r²SCAN+rVV10 gives Bi3MnSe6 in P21/m an electronic density of states at the Fermi level N(EF) of 0.33 per eV per atom.
r²SCAN+rVV10 predicts that PdTeS in P3m1 has an electronic density of states at the Fermi level N(EF) of 0.38 per eV per atom.
r²SCAN gives Al6Ir5Fe in Cmmm an electronic density of states at the Fermi level N(EF) of 0.11 per eV per atom.
r²SCAN predicts that La6Cu2Zn in Immm has an electronic density of states at the Fermi level N(EF) of 1.14 per eV per atom.
r²SCAN gives Al11Ca3 in Immm an electronic density of states at the Fermi level N(EF) of 0.35 per eV per atom.
r²SCAN predicts that Cu3AsSe4 in Pmn21 has an electronic density of states at the Fermi level N(EF) of 0.17 per eV per atom.
r²SCAN gives SnPtTa6 in Pm-3 an electronic density of states at the Fermi level N(EF) of 1.26 per eV per atom.
r²SCAN predicts that Pt9Hf2Mg in P4/mmm has an electronic density of states at the Fermi level N(EF) of 0.54 per eV per atom.
r²SCAN predicts that CoNiRh4Ga2 in P4/mmm has an electronic density of states at the Fermi level N(EF) of 0.38 per eV per atom.
r²SCAN gives Ga4PtIr3 in P4/mmm an electronic density of states at the Fermi level N(EF) of 0.22 per eV per atom.
r²SCAN gives ZnPtIr2Mg2Y3 in Amm2 an electronic density of states at the Fermi level N(EF) of 0.60 per eV per atom.
r²SCAN gives La3Rh2C2N3 in I4/mmm an electronic density of states at the Fermi level N(EF) of 0.23 per eV per atom.
r²SCAN gives ZnAu2Sr in Pnma an electronic density of states at the Fermi level N(EF) of 0.42 per eV per atom.
r²SCAN gives Ga4Ni2CoLa in R-3m an electronic density of states at the Fermi level N(EF) of 0.48 per eV per atom.
r²SCAN predicts that Pd4Rh2W in C2/m has an electronic density of states at the Fermi level N(EF) of 0.69 per eV per atom.
r²SCAN+rVV10 gives Ba2PtP2 in C2/m an electronic density of states at the Fermi level N(EF) of 0.40 per eV per atom.
r²SCAN gives ScB12 in Fm-3m an electronic density of states at the Fermi level N(EF) of 0.078 per eV per atom.
r²SCAN predicts that U2PaNa3S6 in C2/m has an electronic density of states at the Fermi level N(EF) of 0.30 per eV per atom.
r²SCAN predicts that AlTi2Zr in P4/mmm has an electronic density of states at the Fermi level N(EF) of 0.55 per eV per atom.
r²SCAN predicts that Sn6CaSr in P-6m2 has an electronic density of states at the Fermi level N(EF) of 0.44 per eV per atom.
r²SCAN predicts that Al6Ga12V in R-3 has an electronic density of states at the Fermi level N(EF) of 0.26 per eV per atom.
r²SCAN predicts that InCo2Ti2 in Immm has an electronic density of states at the Fermi level N(EF) of 0.64 per eV per atom.
r²SCAN gives AlZrSc4 in Cmmm an electronic density of states at the Fermi level N(EF) of 1.06 per eV per atom.
r²SCAN+U predicts that BaLa2Co3O9 in P-3 has an electronic density of states at the Fermi level N(EF) of 0.083 per eV per atom.
r²SCAN predicts that RhRuSrSb2 in I-4m2 has an electronic density of states at the Fermi level N(EF) of 0.44 per eV per atom.
r²SCAN predicts that Nb3MgSe6 in P6322 has an electronic density of states at the Fermi level N(EF) of 0.37 per eV per atom.
r²SCAN gives Al5AuRu4 in P4/mmm an electronic density of states at the Fermi level N(EF) of 0.54 per eV per atom.
r²SCAN gives Zn3Ag6Mg2 in C2/m an electronic density of states at the Fermi level N(EF) of 0.28 per eV per atom.
r²SCAN gives ZrHfAs2Te2 in Imm2 an electronic density of states at the Fermi level N(EF) of 0.12 per eV per atom.
r²SCAN predicts that Hf6ON in P-31c has an electronic density of states at the Fermi level N(EF) of 0.61 per eV per atom.
r²SCAN predicts that Ca4Ni2Ga3 in C2/m has an electronic density of states at the Fermi level N(EF) of 0.46 per eV per atom.
r²SCAN predicts that Ti3VSn2N2 in P3m1 has an electronic density of states at the Fermi level N(EF) of 0.58 per eV per atom.